According to r2SCAN, Al substituting for Ge or Si at the Ge/Si(111) heterointerface (1.95×10¹⁴ per cm²) has an energy relative to the main interface site (in place of Ge, in the second atomic layer of Ge) of 0.00 eV and an energy relative to the main interface site (in place of Ge, in the interior of Ge) of -0.07 eV.